{"compound": "BaCa2Cu2Ge2", "space_group": "R-3m", "method": "r2SCAN", "Ba 5d projected DOS at the Fermi level (states/eV per Ba atom)": 0.29, "Ca 3d projected DOS at the Fermi level (states/eV per Ca atom)": 0.28, "Cu 3d projected DOS at the Fermi level (states/eV per Cu atom)": 0.064, "Ge 4s projected DOS at the Fermi level (states/eV per Ge atom)": 0.003, "Ge 4p projected DOS at the Fermi level (states/eV per Ge atom)": 0.20}